{"formula": "C6H15F4NS", "sg": "P-1", "xc": "r2SCAN+rVV10", "calculated least direct gap [eV]": 4.28}
{"formula": "barium bismuth selenide Ba2Bi2Se5", "sg": "P-3m1", "xc": "r2SCAN+rVV10", "shear modulus [GPa]": 20.6, "Young's modulus [GPa]": 52.1, "Poisson ratio": 0.27, "density [g/cm³]": 6.30, "hydrostatic bulk modulus [GPa]": 36.2, "universal anisotropy index": 1.8}
{"formula": "Zr-Rh-Ga compound Zr2RhGa8", "sg": "P4/mmm", "xc": "r2SCAN meta-GGA", "elastic constant (C11) [GPa]": 181, "elastic constant (C12) [GPa]": 66.7, "elastic constant (C13) [GPa]": 80.9, "elastic constant (C33) [GPa]": 195, "elastic constant (C44) [GPa]": 48.5, "elastic constant (C66) [GPa]": 38.0}
{"formula": "CuIn4SbS8", "sg": "R3m", "xc": "r2SCAN meta-GGA", "nearest neighbours (Cu–S) [Å]": 2.37, "nearest neighbours (In–S) [Å]": 2.47, "nearest neighbours (Sb–S) [Å]": 2.67}
{"formula": "SnAg2BaTeS3", "sg": "P1", "xc": "r2SCAN and r2SCAN+rVV10", "refractive indices for light polarised (at θ = 80° from z and φ = −149° from x)": 2.470, "refractive indices for light polarised (at θ = 62° from z and φ = 116° from x)": 2.636, "refractive indices for light polarised (at θ = 30° from z and φ = −42° from x)": 2.758}
{"formula": "barium zinc fluoride BaZn2F6", "sg": "P-31m", "case": "(11-20) slab, top layer 2 F, then F", "xc": "r2SCAN meta-GGA", "calculated gap at face [eV]": 5.37}
{"formula": "Ag4Hg3Sn2Se9", "sg": "P1", "xc": "HSE06 + SOC", "undoped conductivity over relaxation time (best conducting, 600 K) [×10¹⁸ per Ω m s]": 0.00045, "undoped conductivity over relaxation time (best conducting, 900 K) [×10¹⁸ per Ω m s]": 0.019, "undoped conductivity over relaxation time (second, 600 K) [×10¹⁸ per Ω m s]": 0.00043, "undoped conductivity over relaxation time (second, 900 K) [×10¹⁸ per Ω m s]": 0.018, "undoped conductivity over relaxation time (third, 600 K) [×10¹⁸ per Ω m s]": 0.00033, "undoped conductivity over relaxation time (third, 900 K) [×10¹⁸ per Ω m s]": 0.015}
{"formula": "barium gallium selenide BaGa2Se4", "sg": "Cccm", "case": "+1.5% (010) biaxial strain", "xc": "r2SCAN meta-GGA", "hole mass (harmonic mean over directions) [m_e]": 0.641, "energy relative to the unstrained cell [meV/atom]": 2.559, "mean in-plane stress, positive in tension [GPa]": 0.950}